Computed values

We ran HSE06 + spin-orbit coupling on negative charge carriers (e⁻) in perovskite SrHfS₃ and found that its Seebeck coefficient at 900 K (doping 1e+18 per cm³) is -688 μV/K, its Seebeck coefficient at 900 K (doping 1e+19 per cm³) is -490 μV/K, its Seebeck coefficient at 900 K (doping 1e+20 per cm³) is -295 μV/K and its Seebeck coefficient at 900 K (doping 1e+21 per cm³) is -115 μV/K.

When electrons in AgGa5Se4S4 in P-42m is calculated with HSE06 + spin-orbit coupling, the Seebeck coefficient at 900 K (doping 1e+18 per cm³) is -467 μV/K, the Seebeck coefficient at 900 K (doping 1e+19 per cm³) is -277 μV/K and the Seebeck coefficient at 900 K (doping 1e+20 per cm³) is -145 μV/K.

We ran HSE06 + spin-orbit coupling on hole carriers in paraelectric SbSI in Pnma, no. 62 and found that its Seebeck coefficient at 900 K (doping 1e+18 per cm³) is 765 μV/K, its Seebeck coefficient at 900 K (doping 1e+19 per cm³) is 567 μV/K, its Seebeck coefficient at 900 K (doping 1e+20 per cm³) is 370 μV/K and its Seebeck coefficient at 900 K (doping 1e+21 per cm³) is 183 μV/K.

When negative charge carriers (e⁻) in BaAl₄Sb₂O₁₂ in I4/m, no. 87 is calculated with HSE06 + spin-orbit coupling, the Seebeck coefficient at 900 K (doping 1e+18 per cm³) is -533 μV/K, the Seebeck coefficient at 900 K (doping 1e+19 per cm³) is -336 μV/K and the Seebeck coefficient at 900 K (doping 1e+20 per cm³) is -155 μV/K.

We ran r²SCAN + spin-orbit coupling on negative charge carriers (e⁻) in KLiYF₅ in P2₁/c, no. 14 and found that its Seebeck coefficient at 900 K (doping 1e+18 per cm³) is -582 μV/K, its Seebeck coefficient at 900 K (doping 1e+19 per cm³) is -384 μV/K, its Seebeck coefficient at 900 K (doping 1e+20 per cm³) is -194 μV/K and its Seebeck coefficient at 900 K (doping 1e+21 per cm³) is -39 μV/K.

When negative charge carriers (e⁻) in Bi₆WO₁₂ in R-3, no. 148 is calculated with r²SCAN + spin-orbit coupling, the Seebeck coefficient at 900 K (doping 1e+18 per cm³) is -688 μV/K, the Seebeck coefficient at 900 K (doping 1e+19 per cm³) is -490 μV/K, the Seebeck coefficient at 900 K (doping 1e+20 per cm³) is -298 μV/K and the Seebeck coefficient at 900 K (doping 1e+21 per cm³) is -133 μV/K.

We ran r²SCAN + spin-orbit coupling on hole carriers in BaBiSe₂F in P4/nmm, no. 129 (remark: The undoped crystal's own electrons and holes change the coefficient by 10 μV/K or more up to 10¹⁹ per cm³ at 600 K and up to 10²⁰ at 900 K, and the second set's often at heavier doping and lower temperature too. Those values, of which some even have their sign reversed, hang on the gap, and on giving electrons and holes the same relaxation time. r2SCAN usually makes a gap too narrow. HSE06 gives these bands a gap of 0.54 eV) and found that its Seebeck coefficient at 900 K (doping 1e+18 per cm³) is -232 μV/K, its Seebeck coefficient at 900 K (doping 1e+19 per cm³) is -209 μV/K, its Seebeck coefficient at 900 K (doping 1e+20 per cm³) is 149 μV/K and its Seebeck coefficient at 900 K (doping 1e+21 per cm³) is 165 μV/K.